First-principles data

Crystal  Symmetry  Case  Functional  Result
FeCo3NiAl3  R-3m  transition: Curie  PBE linear response, mean field  mean-field Curie temperature by linear response 845 K
LaMn2B2  I4/mmm  transition: Curie  r²SCAN linear response  mean-field Curie temperature by linear response 989 K; Curie-Weiss temperature by linear response 989 K; magnon bandwidth by linear response 388 meV; spin-wave stiffness by linear response 618 meV Å²